At the rigid-ion Morse (force field) level, rutile TiO2 [P42/mnm] shows a volume of the unit cell (Z = 2) of 62.80 Å³ and a volume per atom of 10.47 Å³.

According to LDA+SOC, Zn2PdMg [P4/mmm] has a volume of the unit cell (Z = 1) of 56.89 Å³.

According to PBEsol, BaS3 [Aea2] has a volume of the unit cell of 432.1 Å³ and a number of atoms in the cell of 16.

According to HSE06, CdRh7 [Fm-3m] has a volume of the unit cell (Z = 4) of 450.6 Å³.

At the BEEF-vdW level, TaAl2C2 [C2/c] shows a volume of the unit cell (20 atoms) of 237.0 Å³.

At the PET-OMat-S (machine-learned potential) level, Zn2KRbAs2 [P-3m1] shows a volume of the unit cell of 170.9 Å³, a number of formula units Z of 1 and a volume per atom of 28.48 Å³.

At the r2SCAN level, Al4Zn3PdY2 [P-4m2] shows a volume of the unit cell of 182.6 Å³ and a number of formula units Z of 1.

At the r2SCAN level, NpIr2Si2 [I4/mmm] shows a volume of the unit cell of 167.6 Å³ and a number of atoms in the cell of 10.

According to r2SCAN, Rb2KIrF6 [Fm-3m] has a volume of the unit cell (Z = 4) of 717.2 Å³.

At the rVV10 level, grossite Al4CaO7 shows a volume of the unit cell of 612.0 Å³ and a number of formula units Z of 4.

At the r2SCAN+rVV10 level, (CH4)(S8)2 [P-4] shows a volume of the unit cell (Z = 1) of 472.9 Å³.

At the PBEsol level, Mo4W3Al [P2] shows a volume of the unit cell (Z = 1) of 123.1 Å³.

At the PBEsol level, TiZr2N [P63/mmc] shows a volume of the unit cell (Z = 2) of 130.8 Å³.

At the r2SCAN level, Ga3Cu3Ir7Hf7Li3Sb4 [R3] shows a volume of the unit cell (hexagonal axes, Z = 3) of 1349 Å³.

According to HSE06, Zn4B6O13 [I-43m] has a volume of the unit cell of 416.3 Å³ and a number of formula units Z of 2.

At the optB88-vdW level, GeSSe [P3m1] shows a volume of the unit cell of 65.88 Å³ and a number of formula units Z of 1.

At the r2SCAN level, CdHgS2 [I-42d] shows a volume of the unit cell of 411.3 Å³ and a number of atoms in the cell of 16.

At the PET-OMat-S (machine-learned potential) level, hexagonal Rb3Sb [P63/mmc] shows a volume of the unit cell (Z = 2) of 408.4 Å³.

At the PBEsol level, trigonal SrGe2 shows a volume of the unit cell of 74.07 Å³ and a number of atoms in the cell of 3.

At the PBE level, Ru2B3 [P63/mmc] shows a volume of the unit cell of 94.49 Å³ and a number of formula units Z of 2.

At the r2SCAN+U level, Fe2O(SO4)2 [C2/m] shows a volume of the unit cell of 621.4 Å³ and a number of formula units Z of 4.

At the PET-OMATPES (a learned potential that was trained on r2SCAN), at its own relaxed structure and not DFT's level, C-type La2O3 shows a volume of the unit cell of 1466 Å³, a number of formula units Z of 16 and a volume per atom of 18.33 Å³.

At the HSE06 level, Rh2Au2Ge2Se5S3 [Cm] shows a volume of the unit cell of 564.5 Å³ and a number of formula units Z of 2.

At the PBE level, WTiO5 [I4mm] shows a volume of the unit cell (Z = 2) of 247.9 Å³.